DFT results

MoVS₂Se₂ in P6̄m2, hexagonal / DFT-PBEsol / net moment: 0.7 μB/formula unit
CdNiSnSe4 in I-4 / DFT-PBEsol (remark: not the ground state) / net moment: 1.79 μB/formula unit
V₄Ga₂O₉ in P3̄c1, trigonal / DFT (r2SCAN) (remark: the magnetic order is undecided) / net moment: 0.00 μB/formula unit
ZrCs₂SeCl₄ in P4mm, tetragonal / PBE0 / net moment: 0.00 μB/formula unit
Al₃Mn₄Ta₂C₃ in C2/c, monoclinic / DFT (r2SCAN) / net moment: 0.00 μB/formula unit
YMn2SnSi in I4mm / DFT-PBEsol / net moment: 0.00 μB/formula unit
chalcopyrite-type LiPN₂ / DFT (r2SCAN) / net moment: 0.00 μB/formula unit
Co₆B in Pmmn, orthorhombic / DFT (r2SCAN) (remark: the magnetic order is undecided) / net moment: 10.2 μB/formula unit
Li₃IrN in Pm3̄m, cubic / DFT-PBE (remark: another spin order may be lower) / net moment: 1.39 μB/formula unit
TiO₅S in Pnma, orthorhombic / HSEsol / net moment: 0.00 μB/formula unit
LaBiOS2 in Pmn21 / r2SCAN+D4 / net moment: 0.00 μB/formula unit
Ba7Bi4Al4O7 in P-31c / DFT (r2SCAN) / net moment: 0.00 μB/formula unit